{"compound": "cubic B1 Mg1 O3 Rb1", "space_group": "P2_13", "method": "DFT-r2SCAN", "remark": "another defect is cheaper", "energy of the cheapest swap of two unlike atoms [eV]": 3.68}
{"compound": "orthorhombic Cd1 P1 Sb1 Sr2", "space_group": "Cmc2_1", "method": "DFT-r2SCAN", "r2SCAN gap without the coupling [eV]": 0.79}
{"compound": "tetragonal Al1 Hf1 Ir1 Rh1", "space_group": "I-4m2", "method": "DFT-r2SCAN", "bulk modulus [GPa]": 221}
{"compound": "hexagonal Al1 Ge1 Ti6", "space_group": "P-6m2", "method": "DFT-r2SCAN", "volume [Å³ per atom]": 16.2}
{"compound": "rhombohedral K4 Se8 U1 Y3", "space_group": "R-3m", "method": "r²SCAN+rVV10 shifted to the HSE06 gap", "computed onset above band gap [eV]": 0.00, "onset of direct absorption at 10 per μm [eV]": 2.32, "direct absorption at 589 nm [per μm]": 3.7, "efficiency of an ideal solar cell 0.5 μm thick by direct absorption [%]": 32.0}
{"compound": "monoclinic In1 S5 Tb1 Zr1", "space_group": "P2_1/c", "method": "r²SCAN+rVV10", "density [g/cm³]": 5.20, "energy above competing phases [meV/atom]": 78}
{"compound": "Li2PtH6", "space_group": "Fm-3m", "system": "interstitial Li", "method": "DFT-HSE06", "transition level above valence band (+1/0) [eV]": 3.86, "transition level below conduction band (+1/0) [eV]": 0.03}
{"compound": "monoclinic Ba3 Br2 Se2", "space_group": "C2/m", "method": "r²SCAN+rVV10 shifted to the HSE06 gap", "refractive index at long wavelengths": 1.91, "electronic permittivity": 3.63, "refractive index at 589 nm": 1.98, "birefringence at long wavelengths": 0.057, "birefringence at 589 nm": 0.071, "Abbe number": 17}
{"compound": "KIO4", "space_group": "I41/a", "system": "electrons", "method": "r²SCAN + SOC", "highest power factor over relaxation time (300 K) [×10¹⁰ W/(m K² s)]": 3.4, "highest power factor over relaxation time (600 K) [×10¹⁰ W/(m K² s)]": 9.0, "highest power factor over relaxation time (900 K) [×10¹⁰ W/(m K² s)]": 15}
{"compound": "rhombohedral Ge1 Ni1 O3", "space_group": "R3c", "system": "cell parameters taken from NiSnO3", "method": "PET-OMat-S (machine-learned potential)", "remark": "without LO-TO splitting", "top optical phonon [cm⁻¹]": 578}
{"compound": "monoclinic S1 Se8", "space_group": "P2/c", "system": "temperature: 600, bands: hse06, carriers: holes, doping: 19", "method": "r²SCAN's bands fitted to HSE06's (with spin-orbit coupling)", "band gap of the bands used, in HSE06 with spin-orbit coupling [eV]": 1.55}
{"compound": "trigonal Be4 Pb2 S3 Se3", "space_group": "P3m1", "method": "DFT-HSE06", "lowest optical phonon at the zone centre (negative if imaginary) [cm⁻¹]": -31.88}